Calculated properties

Q: What does r²SCAN give for Ir-193 Moessbauer spectrometry of SrLa2Ir (space group No. 166)?
A: The δ(Ir) relative to metallic Ir is 3.77 mm/s.

Q: What does r²SCAN give for Ir-193 Moessbauer spectrometry of FeCo2Ir (space group No. 225)?
A: The δ(Ir) relative to metallic Ir is 0.64 mm/s.

Q: What does r²SCAN give for Ir-193 Moessbauer spectrometry of Ru2Ir (space group No. 63)?
A: The δ(Ir) relative to metallic Ir is 0.92 mm/s.

Task: estimate the r²SCAN result for Ir-193 Moessbauer spectrometry of YScRhIr (space group No. 216).
Answer: δ(Ir) relative to metallic Ir 1.64 mm/s and Ir Mössbauer ΔE_Q 0.00 mm/s

Task: estimate the r²SCAN result for Ir-193 Moessbauer spectrometry of RuIr2 (space group No. 164).
Answer: δ(Ir) relative to metallic Ir 0.37 mm/s

Task: estimate the r²SCAN result for Ir-193 Moessbauer spectrometry of La4Ir2Pd (space group No. 12).
Answer: δ(Ir) relative to metallic Ir 3.33 mm/s

Task: estimate the r²SCAN result for the 193Ir Mössbauer spectrum of Ti2Ni2Ir2ZnAl (space group P-4m2).
Answer: δ(Ir) relative to metallic Ir 1.06 mm/s

Task: estimate the r²SCAN result for Ir-193 Moessbauer spectrometry of NaCa3IrO6 (space group No. 167).
Answer: δ(Ir) relative to metallic Ir 0.13 mm/s

Task: estimate the r²SCAN result for the 193Ir Mössbauer spectrum of IrAg2Sn8 (space group P-1).
Answer: δ(Ir) relative to metallic Ir -0.68 mm/s

Q: What does r²SCAN give for Ir-193 Moessbauer spectrometry of double perovskite La2NiIrO6?
A: The δ(Ir) relative to metallic Ir is -1.10 mm/s.

Q: What does r²SCAN give for Ir-193 Moessbauer spectrometry of Ti6IrPd5 (space group No. 71)?
A: The δ(Ir) relative to metallic Ir is 1.62 mm/s.

Task: estimate the r²SCAN result for the 193Ir Mössbauer spectrum of LaIr3Ga2 (space group P6/mmm).
Answer: δ(Ir) relative to metallic Ir -0.20 mm/s

Task: estimate the r²SCAN result for Ir-193 Moessbauer spectrometry of NiIrZn (space group No. 107).
Answer: δ(Ir) relative to metallic Ir 0.19 mm/s

Task: estimate the r²SCAN result for Ir-193 Moessbauer spectrometry of Sc5IrPt2 (space group No. 55).
Answer: δ(Ir) relative to metallic Ir 2.85 mm/s